Computed values

monoclinic Ga5N4As in Cm
functional: DFT-PBE
cell volume V: 273.2 Å³
number of atoms in the cell: 20
volume per atom: 13.66 Å³

orthorhombic Sr2InAlO5 (strontium indium aluminum oxide) in Pbcm
functional: DFT-r2SCAN
volume of the conventional unit cell (72 atoms): 1022 Å³
volume per atom: 14.19 Å³

In3Al2P3As2 in R3m
functional: DFT-PBEsol
unit cell volume (hexagonal axes): 731.6 Å³
number of atoms in the cell: 30

monoclinic Zn3Al3Sb2AsSe3 in Cm
functional: DFT-PBEsol
cell volume: 592.9 Å³
number of atoms in the cell: 24

trigonal Pt-Zn-Ga compound Pt2ZnGa2 in P-3m1
functional: DFT-HSE06
conventional cell volume (Z = 1): 81.49 Å³

orthorhombic Mo2WO9 (molybdenum tungsten oxide) in Cmmm
functional: DFT-r2SCAN
volume of the conventional unit cell (24 atoms): 357.5 Å³

rhombohedral CuAlC2O6 in R-3
functional: DFT (LDA)
unit cell volume (hexagonal axes): 258.1 Å³
number of formula units Z: 3

tetragonal SrRuH8 (strontium ruthenium hydride) in I-4m2
functional: DFT-r2SCAN
unit cell volume (20 atoms): 184.2 Å³

tetragonal Ca2SO in P4/mmm
functional: DFT-PBEsol
volume of the unit cell: 73.67 Å³
number of atoms in the cell: 4
volume per atom: 18.42 Å³

hexagonal Sc-Pd-Ag compound ScPdAg in P63/mmc
functional: SevenNet-0 (machine-learned potential)
cell volume: 108.0 Å³
number of atoms in the cell: 6

orthorhombic Sc3AlB4 (scandium aluminum boride) in Pmmm
functional: DFT-r2SCAN
cell volume: 97.28 Å³
number of atoms in the cell: 8

rhombohedral Ba-Ca-Pd compound BaCa2Pd9 in R-3m
functional: DFT-r2SCAN
conventional cell volume (hexagonal axes, 36 atoms): 682.2 Å³